Computed values

[r2SCAN] Nb2Cu3Al [P6_3/mmc, no. 194]: incompressibility = 175 GPa